Simulation summary

Sr₅Mg₄Ga₄ [I4/m] was studied in r²SCAN, where its plasma frequency equals 2.69 eV, its rms Fermi velocity equals 3.50 ×10⁵ m/s, its resistivity times mean free path equals 26.2 ×10⁻¹⁶ Ω m², its lowest plasma frequency equals 2.12 eV, its highest plasma frequency equals 3.56 eV and its resistivity times mean free path along best axis equals 16.0 ×10⁻¹⁶ Ω m².
TaNi₁₅Sb₄ [P4/mmm] was studied in r²SCAN, where its bulk modulus equals 192 GPa.
Within r²SCAN+rVV10, Ba₂SiTe₂S₂ [P2₁/m] is found to have an elastic constant (C44) of 20.5 GPa, an elastic constant (C55) of 22.2 GPa, an elastic constant (C66) of 13.7 GPa, an elastic constant (C15) of -12.4 GPa, an elastic constant (C25) of 0.2 GPa and an elastic constant (C35) of 7.5 GPa.
SrPt₂Al₃ [C2/m] was studied in r²SCAN, where its interband ε2 (3 eV) equals 6.1 and its interband ε2 (5 eV) equals 6.2.
Within r²SCAN+rVV10, Nb₂VSe₆ [P1̄] is found to have a volume of 23 Å³/atom.
Tl3MgCd2F9 [P-3m1] was studied in r²SCAN, where its mean Bader charge (Tl) equals 0.88 e, its mean Bader charge (Mg) equals 1.80 e, its mean Bader charge (Cd) equals 1.49 e and its mean Bader charge (F) equals -0.83 e.
Pt3Sn(111) on Si3N4(10−10) (β-silicon nitride structure) was studied in r²SCAN+rVV10 with HSE06 band edges, where its electron barrier equals 3.71 eV.
Within AMSET without the carriers' screening of phonons (r²SCAN's bands fitted to HSE06's, with spin-orbit coupling), CsSnSb [P3m1] (temperature: 600, bands: hse06, carriers: holes, doping: 19) is found to have a mobility of holes at 600 K by AMSET of 136 cm²/(V s), a mobility of holes at 600 K by AMSET along the second-best axis of 94 cm²/(V s), a share of polar phonons in the pure crystal's scattering of holes at 600 K of 93 %, a rate at which polar phonons scatter holes in the pure crystal at 600 K of 53.6 per ps, a mobility with 10¹⁹ holes per cm³ at 600 K by AMSET of 97 cm²/(V s) and a conductivity with 10¹⁹ holes per cm³ at 600 K by AMSET of 157 S/cm.
Within GGA-PBEsol, Mg₃Hg₄Se₇ [R3m] (R3m order with 14% unlike pairs) is found to have a volume of 28 Å³/atom.
Ti₂WAl₂Ga [C2/m] was studied in rSCAN (remark: doubtful: it includes the strain energy of another functional's geometry), where its energy of formation equals -0.3 eV/atom.
Within GGA-PBEsol, CoZn₂Sn [P4₂/mnm] is found to have a density of 7.68 g/cm³, an energy above competing phases of 97 meV/atom and a states at Fermi level of 0.33 per eV per atom.
Fm-3m Al(110) on P63/mmc BaAgP(10-12), fit 3 was studied in r²SCAN+rVV10, where its shortest distance across equals 2.41 Å and its interface dipole equals 1.24 eV.
AuCu on GaN(000-1) was studied in r²SCAN, where its interface energy equals 1.44 J/m².
Within r²SCAN+U, Mn2OF3 [Cmcm] is found to have a hole mass (along b) of 1.0 m_e, a hole mass (along c) of 4.0 m_e and a hole mass (along a) of 7.4 m_e.
Within LDA, MnSnNi₆ [P4/mmm] (1 + 1 superlattice) is found to have a net moment of 0.5 μB/atom.
Within r²SCAN+rVV10, SbAsP₂ [R3m] is found to have a mean Bader basin volume (Sb) of 27.6 Å³, a mean Bader basin volume (As) of 24.6 Å³ and a mean Bader basin volume (P) of 18.8 Å³.
Within r²SCAN, Mg₄P₆ON₁₂ [I4̄3m] is found to have a mean electron mass of 0.65 m_e.
Within r²SCAN+U, CuFeAsO₆ [C2/c] is found to have an isochoric specific heat at 298 K of 0.550 J/(g K).
Al on In's site in In3AlSb4 [I-42m] (site 4d at 0 0.5 0.25, in the growth that favours it most) was studied in r²SCAN+rVV10 with HSE06 band edges, where its formation energy with Fermi level at valence band top (charge 0) equals 0.05 eV.
Within r²SCAN, Na₂CaF₄ [I4₁/amd] is found to have an energy of formation of -3.5 eV/atom.
Within r²SCAN+rVV10, K2CeAu2Se4 [C2/m] is found to have a distance to the next valence band of 0.53 eV.
Al₂B₃N₅ [Imm2] (-1% biaxial strain in the (001) plane) was studied in PET-OMAD-S+D3(BJ) (machine-learned potential), where its mean lattice thermal conductivity at 300 K equals 121.7 W/(m K) and its mean lattice thermal conductivity at 300 K with a single isotope of each element equals 126.3 W/(m K).
Within r²SCAN+rVV10, Rb₃HoSc₂S₆ [C2/m] (remark: 4f levels left out) is found to have an energy above hull of 6 meV/atom and a density of 3.92 g/cm³.
Within r²SCAN+rVV10 shifted to the HSE06 gap, ordered KBr₀.₇₅Cl₀.₂₅ [Cmmm] is found to have a refractive index at long wavelengths of 1.60, an electronic permittivity of 2.55, a refractive index at 589 nm of 1.62, a birefringence at long wavelengths of 0.001, a birefringence at 589 nm of 0.001 and a Abbe number of 41.